According to r²SCAN+rVV10, C32H26O2 [P-1] has an oxygen electric field gradient (Vzz) of 17.2 ×10²¹ V/m², an O-site field-gradient asymmetry parameter of 0.68, an abs(CQ) for O of 10.6 MHz and an O NQR frequency ν_NQR (highest line) of 2.96 MHz.

At the r²SCAN+rVV10 level, monoclinic K2(SH)I [No. 11] shows a hydrogen electric field gradient (Vzz) of 2.25 ×10²¹ V/m², a H-site field-gradient asymmetry parameter of 0.00, an abs(CQ) for H of 0.155 MHz, a H NQR frequency ν_NQR (highest line) of 0.117 MHz, a sulfur electric field gradient (Vzz) of 19.4 ×10²¹ V/m² and a S-site field-gradient asymmetry parameter of 0.04.

At the DFT-r2SCAN level, Hf3TaMn3Fe5 [P3m1] shows a tantalum electric field gradient (Vzz) of -0.78 ×10²¹ V/m², a Ta-site field-gradient asymmetry parameter of 0.00, an abs(CQ) for Ta of 60.2 MHz, a Ta NQR frequency ν_NQR (highest line) of 12.9 MHz, a manganese electric field gradient (Vzz) of -2.42 ×10²¹ V/m² and a Mn-site field-gradient asymmetry parameter of 0.01.

According to DFT-r2SCAN, orthorhombic MgCu6Al6 [No. 71] has a magnesium electric field gradient (Vzz) of -0.12 ×10²¹ V/m², a Mg-site field-gradient asymmetry parameter of 0.67, an abs(CQ) for Mg of 0.566 MHz and a Mg NQR frequency ν_NQR (highest line) of 0.158 MHz.

At the DFT-r2SCAN level, orthorhombic Ca4GaSb [No. 62] shows a gallium electric field gradient (Vzz) of -4.87 ×10²¹ V/m², a Ga-site field-gradient asymmetry parameter of 0.54, an abs(CQ) for Ga of 20.1 MHz, a Ga NQR frequency ν_NQR (highest line) of 10.5 MHz, an antimony electric field gradient (Vzz) of 6.98 ×10²¹ V/m² and a Sb-site field-gradient asymmetry parameter of 0.47.

According to DFT-r2SCAN, BaAg7Zn5 [Imm2] has a barium electric field gradient (Vzz) of 3.42 ×10²¹ V/m², a Ba-site field-gradient asymmetry parameter of 0.15, an abs(CQ) for Ba of 19.5 MHz and a Ba NQR frequency ν_NQR (highest line) of 9.80 MHz.

According to DFT-r2SCAN, orthorhombic YZn10Al2 [No. 69] has an yttrium electric field gradient (Vzz) of 1.52 ×10²¹ V/m², an Y-site field-gradient asymmetry parameter of 0.25, an aluminum electric field gradient (Vzz) of -0.53 ×10²¹ V/m², an Al-site field-gradient asymmetry parameter of 0.85, an abs(CQ) for Al of 1.89 MHz and an Al NQR frequency ν_NQR (highest line) of 0.512 MHz.

According to DFT-r2SCAN, orthorhombic ScPd6Zn5 [No. 65] has a scandium electric field gradient (Vzz) of -1.19 ×10²¹ V/m², a Sc-site field-gradient asymmetry parameter of 0.48, an abs(CQ) for Sc of 6.36 MHz and a Sc NQR frequency ν_NQR (highest line) of 1.33 MHz.